With r2SCAN, we obtain for Cd₂AgRb₃F₉ (space group P3̄m1, trigonal) an energy above hull (E_hull) of 27 meV atom⁻¹, a cohesive energy of 3.48 eV atom⁻¹, a density of states at the Fermi level of 0.18 per eV per atom, a γ_bare of 6.5 mJ/(mol K²) and a density ρ of 4.93 g/cm³.

Calculations on IrY₃C₄ (space group Immm, orthorhombic) with r2SCAN yield an energy above hull (E_hull) of 79 meV atom⁻¹, a cohesive energy of 6.70 eV atom⁻¹, a density of states at the Fermi level of 0.33 per eV per atom, a γ_bare of 6.24 mJ/(mol K²), a density ρ of 7.56 g/cm³ and a ΔH_f (incl. SOC) of -0.460 eV atom⁻¹.

Calculations on La2IrPtIn4 (space group Amm2) with r2SCAN yield an energy above hull (E_hull) of 10 meV atom⁻¹, a cohesive energy of 4.58 eV atom⁻¹, a density of states at the Fermi level of 0.60 per eV per atom, a γ_bare of 11.36 mJ/(mol K²), a density ρ of 9.89 g/cm³ and a ΔH_f (incl. SOC) of -0.788 eV atom⁻¹.

Calculations on MgRh5Ga4 (space group P4/mmm) with r2SCAN yield an energy above hull (E_hull) of 34 meV atom⁻¹, a cohesive energy of 4.77 eV atom⁻¹, a density of states at the Fermi level of 0.19 per eV per atom, a γ_bare of 4.4 mJ/(mol K²) and a density ρ of 9.88 g/cm³.

Calculations on PtRh₈Y₃ (space group R3̄m, rhombohedral) with r2SCAN yield an energy above hull (E_hull) of 0.0 meV atom⁻¹, a cohesive energy of 5.80 eV atom⁻¹, a density of states at the Fermi level of 0.74 per eV per atom, a γ_bare of 21.0 mJ/(mol K²), a density ρ of 10.32 g/cm³ and a ΔH_f (incl. SOC) of -0.663 eV atom⁻¹.

With r2SCAN, we obtain for Mg2Au2Ga3 (space group C2/m) an energy above hull (E_hull) of 67 meV atom⁻¹, a cohesive energy of 3.00 eV atom⁻¹, a density of states at the Fermi level of 0.26 per eV per atom, a γ_bare of 4.34 mJ/(mol K²), a density ρ of 8.48 g/cm³ and a ΔH_f (incl. SOC) of -0.333 eV atom⁻¹.

With r2SCAN, we obtain for RhRuSrAs₂ (space group I4̄m2, tetragonal) an energy above hull (E_hull) of 0.0 meV atom⁻¹, a cohesive energy of 4.72 eV atom⁻¹, a density of states at the Fermi level of 0.36 per eV per atom, a γ_bare of 4.20 mJ/(mol K²) and a density ρ of 7.31 g/cm³.

Calculations on WPd12Al3 (space group P4/mmm) with r2SCAN yield an energy above hull (E_hull) of 37 meV atom⁻¹, a cohesive energy of 4.72 eV atom⁻¹, a density of states at the Fermi level of 0.46 per eV per atom, a γ_bare of 17.4 mJ/(mol K²), a density ρ of 10.94 g/cm³ and a ΔH_f (incl. SOC) of -0.473 eV atom⁻¹.

Calculations on IrRu₃V₄ (space group Pmmm, orthorhombic) with r2SCAN yield an energy above hull (E_hull) of 76 meV atom⁻¹, a cohesive energy of 5.92 eV atom⁻¹, a density of states at the Fermi level of 1.08 per eV per atom, a γ_bare of 20.40 mJ/(mol K²), a density ρ of 10.66 g/cm³ and a ΔH_f (incl. SOC) of -0.328 eV atom⁻¹.

With r2SCAN, we obtain for AlIn₃Ag₄Sr₂ (space group P4̄m2, tetragonal) an energy above hull (E_hull) of 68 meV atom⁻¹, a cohesive energy of 2.88 eV atom⁻¹, a density of states at the Fermi level of 0.53 per eV per atom, a γ_bare of 12.6 mJ/(mol K²) and a density ρ of 6.62 g/cm³.

With r2SCAN, we obtain for Zn₄AuPtLa₂ (space group Amm2, orthorhombic) an energy above hull (E_hull) of 24 meV atom⁻¹, a cohesive energy of 3.52 eV atom⁻¹, a density of states at the Fermi level of 0.50 per eV per atom, a γ_bare of 9.36 mJ/(mol K²), a density ρ of 9.59 g/cm³ and a ΔH_f (incl. SOC) of -0.668 eV atom⁻¹.

With r2SCAN, we obtain for Ni₄Ca₃Ge₄ (space group Immm, orthorhombic) an energy above hull (E_hull) of 27 meV atom⁻¹, a cohesive energy of 4.22 eV atom⁻¹, a density of states at the Fermi level of 0.54 per eV per atom, a γ_bare of 14.0 mJ/(mol K²) and a density ρ of 5.40 g/cm³.

With r2SCAN, we obtain for Rb₂TaI₆O₁₈ (space group R3̄, rhombohedral) an energy above hull (E_hull) of 45 meV atom⁻¹, a cohesive energy of 3.37 eV atom⁻¹, a density of states at the Fermi level of 0.23 per eV per atom, a γ_bare of 14.6 mJ/(mol K²), a density ρ of 5.26 g/cm³ and a ΔH_f (incl. SOC) of -0.837 eV atom⁻¹.

With r2SCAN, we obtain for NiPdGe2 (space group Pmn21) an energy above hull (E_hull) of 45 meV atom⁻¹, a cohesive energy of 4.42 eV atom⁻¹, a density of states at the Fermi level of 0.28 per eV per atom, a γ_bare of 2.60 mJ/(mol K²) and a density ρ of 8.71 g/cm³.

With r2SCAN, we obtain for Cr₄GaN₃ (space group Cmcm, orthorhombic) an energy above hull (E_hull) of 17 meV atom⁻¹, a cohesive energy of 4.56 eV atom⁻¹, a density of states at the Fermi level of 0.26 per eV per atom, a γ_bare of 4.88 mJ/(mol K²) and a density ρ of 6.44 g/cm³.

Calculations on Zn₂PtCaGe (space group Imm2, orthorhombic) with r2SCAN yield an energy above hull (E_hull) of 99 meV atom⁻¹, a cohesive energy of 3.48 eV atom⁻¹, a density of states at the Fermi level of 0.43 per eV per atom, a γ_bare of 5.05 mJ/(mol K²), a density ρ of 7.92 g/cm³ and a ΔH_f (incl. SOC) of -0.547 eV atom⁻¹.

Calculations on ZnSc₃N (space group Imma, orthorhombic) with r2SCAN yield an energy above hull (E_hull) of 0.0 meV atom⁻¹, a cohesive energy of 4.78 eV atom⁻¹, a density of states at the Fermi level of 0.11 per eV per atom, a γ_bare of 1.30 mJ/(mol K²) and a density ρ of 4.25 g/cm³.

Calculations on MnV2Te4 (space group Fd-3m) with r2SCAN+rVV10 yield an energy above hull (E_hull) of 66 meV atom⁻¹, a cohesive energy of 3.85 eV atom⁻¹, a density of states at the Fermi level of 0.89 per eV per atom, a γ_bare of 14.77 mJ/(mol K²), a density ρ of 5.88 g/cm³ and a ΔH_f (incl. SOC) of -0.506 eV atom⁻¹.

With r2SCAN, we obtain for Hf₂Mg (space group I4/mmm, tetragonal) an energy above hull (E_hull) of 18 meV atom⁻¹, a cohesive energy of 4.80 eV atom⁻¹, a density of states at the Fermi level of 0.43 per eV per atom, a γ_bare of 3.03 mJ/(mol K²), a density ρ of 9.31 g/cm³ and a ΔH_f (incl. SOC) of 0.016 eV atom⁻¹.

Calculations on PtNi₈Ca₃ (space group R3̄m, rhombohedral) with r2SCAN yield an energy above hull (E_hull) of 0.0 meV atom⁻¹, a cohesive energy of 4.35 eV atom⁻¹, a density of states at the Fermi level of 0.64 per eV per atom, a γ_bare of 18.2 mJ/(mol K²), a density ρ of 7.42 g/cm³ and a ΔH_f (incl. SOC) of -0.251 eV atom⁻¹.

With r2SCAN, we obtain for Al₃GdC₃ (space group P6₃/mmc, hexagonal) an energy above hull (E_hull) of 0.0 meV atom⁻¹, a cohesive energy of 5.76 eV atom⁻¹, a density of states at the Fermi level of 0.02 per eV per atom, a γ_bare of 0.35 mJ/(mol K²) and a density ρ of 5.13 g/cm³.

Calculations on Pt₂B (space group P6₃/mmc, hexagonal) with r2SCAN yield an energy above hull (E_hull) of 91 meV atom⁻¹, a cohesive energy of 6.04 eV atom⁻¹, a density of states at the Fermi level of 0.60 per eV per atom, a γ_bare of 4.26 mJ/(mol K²), a density ρ of 17.36 g/cm³ and a ΔH_f (incl. SOC) of -0.169 eV atom⁻¹.

Calculations on GaPd₃Mn₂ (space group Cmmm, orthorhombic) with r2SCAN yield an energy above hull (E_hull) of 26 meV atom⁻¹, a cohesive energy of 4.16 eV atom⁻¹, a density of states at the Fermi level of 0.36 per eV per atom, a γ_bare of 5.10 mJ/(mol K²) and a density ρ of 9.40 g/cm³.

With r2SCAN+U, we obtain for Np₃AgTl₄O₁₂ (space group Im3̄m, cubic) an energy above hull (E_hull) of 48 meV atom⁻¹, a density of states at the Fermi level of 0.28 per eV per atom, a γ_bare of 13.0 mJ/(mol K²), a density ρ of 9.51 g/cm³ and an electronic density of states N(E_F) with SO coupling of 0.26 per eV per atom.

With r2SCAN, we obtain for VRh4Ga3 (space group P4/mmm) an energy above hull (E_hull) of 10 meV atom⁻¹, a cohesive energy of 5.03 eV atom⁻¹, a density of states at the Fermi level of 0.35 per eV per atom, a γ_bare of 6.56 mJ/(mol K²) and a density ρ of 10.22 g/cm³.

With r2SCAN, we obtain for Sn₂Pd₈Ti (space group C2/m, monoclinic) an energy above hull (E_hull) of 70 meV atom⁻¹, a cohesive energy of 4.50 eV atom⁻¹, a density of states at the Fermi level of 0.46 per eV per atom, a γ_bare of 12.0 mJ/(mol K²), a density ρ of 10.75 g/cm³ and a ΔH_f (incl. SOC) of -0.492 eV atom⁻¹.

With r2SCAN+rVV10, we obtain for Bi₇Nd₃ (space group Immm, orthorhombic) (remark: 4f levels left out) an energy above hull (E_hull) of 18 meV atom⁻¹, a density of states at the Fermi level of 0.53 per eV per atom, a γ_bare of 12.5 mJ/(mol K²), a density ρ of 9.90 g/cm³ and a ΔH_f (incl. SOC) of -0.710 eV atom⁻¹.

Calculations on Ni₅Ta (space group Cmmm, orthorhombic) with r2SCAN yield an energy above hull (E_hull) of 28 meV atom⁻¹, a cohesive energy of 5.40 eV atom⁻¹, a density of states at the Fermi level of 0.72 per eV per atom, a γ_bare of 10.20 mJ/(mol K²), a density ρ of 11.43 g/cm³ and a ΔH_f (incl. SOC) of -0.203 eV atom⁻¹.

With r2SCAN, we obtain for Hf2AgZn3 (space group Fmmm) an energy above hull (E_hull) of 72 meV atom⁻¹, a cohesive energy of 3.50 eV atom⁻¹, a density of states at the Fermi level of 0.69 per eV per atom, a γ_bare of 9.72 mJ/(mol K²), a density ρ of 10.72 g/cm³ and a ΔH_f (incl. SOC) of -0.161 eV atom⁻¹.

Calculations on CuRh₄Fe (space group P4/mmm, tetragonal) with r2SCAN yield an energy above hull (E_hull) of 101 meV atom⁻¹, a cohesive energy of 5.04 eV atom⁻¹, a density of states at the Fermi level of 1.31 per eV per atom, a γ_bare of 18.54 mJ/(mol K²) and a density ρ of 11.15 g/cm³.

Calculations on RhSr₄I₃ (space group P2/c, monoclinic) with r2SCAN+rVV10 yield an energy above hull (E_hull) of 25 meV atom⁻¹, a cohesive energy of 3.41 eV atom⁻¹, a density of states at the Fermi level of 0.36 per eV per atom, a γ_bare of 6.72 mJ/(mol K²), a density ρ of 4.60 g/cm³ and a ΔH_f (incl. SOC) of -1.149 eV atom⁻¹.

With r2SCAN, we obtain for GaCo₄Mn₂Si (space group R3̄m, rhombohedral) an energy above hull (E_hull) of 0.0 meV atom⁻¹, a cohesive energy of 4.47 eV atom⁻¹, a density of states at the Fermi level of 0.40 per eV per atom, a γ_bare of 7.44 mJ/(mol K²) and a density ρ of 8.27 g/cm³.